AuCrO2 (R-3m); r²SCAN+U; enthalpy of formation: -1.58 eV atom⁻¹
monoclinic Na2NpSe3 (C2/m); r²SCAN+rVV10; energy above the convex hull: 0.0 meV per atom; E_coh: 4.11 eV atom⁻¹; mass density: 5.61 g/cm3; E_form (SOC): -1.558 eV atom⁻¹
monoclinic CuPd6Zn3 (P2_1/m); r2SCAN; partial DOS of Pd 4d states at E_F per eV and Pd atom: 0.15; partial DOS of Cu 3d states at E_F per eV and Cu atom: 0.13; partial DOS of Zn 3d states at E_F per eV and Zn atom: 0.005
monoclinic HK3O8Se2 (C2/c); r2SCAN; effective hole mass along the crystallographic c axis: 3.4 m0; hole effective mass along b: 3.9 m0
monoclinic Ga2S3, P_S, at (0.36, 0.41, 0.12) on Wyckoff site 4a, growth optimized to form this defect; r²SCAN with HSE06 band edges; formation energy E_f of the defect with charge +2 for a Fermi level at the top of the valence band: 1.26 eV; formation energy E_f of the defect with charge +1 for a Fermi level at the top of the valence band: 1.19 eV; formation energy E_f of the defect with charge 0 for a Fermi level at the top of the valence band: 1.31 eV; formation energy E_f of the defect with charge -1 for a Fermi level at the top of the valence band: 2.17 eV
trigonal As2Cd2Ra (P-3m1); PET-MAD-S 1.6 (machine-learned potential); second-order elastic constant C44: 7.89 GPa; isotropic Poisson ratio (VRH): 0.355; polycrystalline longitudinal sound velocity: 3.059 km s⁻¹; polycrystalline transverse sound velocity: 1.451 km s⁻¹; Debye temperature Θ_D from the average sound velocity: 157.9 K
Ca5ZnO6 (C2/m), O vacancy, site 8j at 0.24 0.34 0.75; DD-RSH-CAM; (+2/+1) level relative to the valence band maximum: 3.76 eV; (+2/+1) level's depth below the conduction band minimum: 2.81 eV; (+1/0) level relative to the valence band maximum: 4.49 eV; (+1/0) level's depth below the conduction band minimum: 2.08 eV
monoclinic Ga2Mn3O8 (C2/m), 300 K; r²SCAN+U; lattice component of thermal conductivity (κ_l): 12 W/mK; isotopically pure κ_ph: 12 W/mK; lattice thermal conductivity at a grain size of 100 nm: 6.9 W/mK; phonon thermal diffusivity: 4.2 mm²/s; isochoric heat capacity Cv: 2.78 MJ/(m³ K); heat-capacity-weighted anharmonic phonon linewidth as a percentage of frequency: 1.6
rhombohedral BPPd6 (R-3); r2SCAN; imaginary dielectric function ε_2 (interband only) at 0.5 eV: 78; imaginary dielectric function ε_2 (interband only) at 0.75 eV: 49; imaginary dielectric function ε_2 (interband only) at 1 eV: 33; imaginary dielectric function ε_2 (interband only) at 1.25 eV: 22; imaginary dielectric function ε_2 (interband only) at 1.5 eV: 22; imaginary dielectric function ε_2 (interband only) at 2 eV: 16
tetragonal CaSe2Te (P4mm); PBEsol; cell volume per atom: 26.5 Å³ per atom
Ca3AsN (Pnma), (100) surface, ending in Ca over CaAsN; r2SCAN; perpendicular relaxation of the outermost calcium atoms away from the slab's central plane: -0.32 angstrom
triclinic La3O12Y5 (P1); r2SCAN; ε_∞: 3.87; ionic dielectric constant: 10.9; refraction index: 1.97; linear birefringence: 0.004; below-gap reflectance: 0.106; electronic dipole polarizability: 37.8 Å³ per formula unit
orthorhombic LaTe3Y2 (Immm); r²SCAN+rVV10; partial DOS of La 5d states at E_F per eV and La atom: 1.08; partial DOS of La 4f states at E_F per eV and La atom: 0.23; partial DOS of Y 4d states at E_F per eV and Y atom: 0.88; partial DOS of Te 5s states at E_F per eV and Te atom: 0.009; partial DOS of Te 5p states at E_F per eV and Te atom: 0.077
rhombohedral ordered Bi2Se0.5Te2.5 (R-3m); r²SCAN+rVV10; cell volume per atom: 33.9 Å³ per atom
Nb2Ru3Ge2 (R3m); r2SCAN; cell volume per atom: 15.8 Å³ per atom
monoclinic O7OsSb2 (Pc); r²SCAN+rVV10; magnetic moment per atom: 0.00 Bohr magnetons per atom
monoclinic B3O9RbZn4 (P2/c), Zn_i, defect formation energy minimized over growth conditions; r²SCAN with HSE06 band edges (remark: further charges may be stable); formation energy E_f of the defect with charge +2 for a Fermi level at the top of the valence band: -3.75 eV; formation energy E_f of the defect with charge 0 for a Fermi level at the top of the valence band: 2.58 eV
AlTa2O6 (Cmmm), no spin; HSE06; theoretical smallest direct band-gap energy E_g,dir: 1.36 eV; mass density: 8.36 g/cm3
monoclinic CuMnO7P2 (C2); r²SCAN+U; O 2p PDOS per atom integrated over occupied states: 4.9; normalized first moment of the occupied O 2p projected density of states about the VBM: -4.52 eV
BaPd2InGa (P4/nmm); r2SCAN; Ba 5p PDOS per atom integrated over occupied states: 5.9; DOS-weighted average of E − E_F over occupied Ba 5p states: -13.59 eV; Pd 4d PDOS per atom integrated over occupied states: 9.4; DOS-weighted average of E − E_F over occupied Pd 4d states: -3.07 eV; In 5s PDOS per atom integrated over occupied states: 1.4; DOS-weighted average of E − E_F over occupied In 5s states: -5.59 eV
orthorhombic CoGeMn; r2SCAN; enthalpy of formation: -0.22 eV atom⁻¹
trigonal F6KTiTl (P312); r²SCAN shifted to the HSE06 gap; real part of the refractive index at 589 nm with the electric field perpendicular to c: 1.59; index of refraction for c-polarized light (589 nm): 1.58
tetragonal Ag2LaSi2 (I4/mmm); r2SCAN; Si 3p PDOS per atom integrated over occupied states: 3.1; DOS-weighted average of E − E_F over occupied Si 3p states: -3.15 eV
tetragonal AgInS2(101)/cubic PbTe(110) stack, coincidence cell 2; r²SCAN+rVV10 with HSE06 band edges; valence band step from PbTe to AgInS2: -0.462 eV; conduction band step from PbTe to AgInS2: 0.606 eV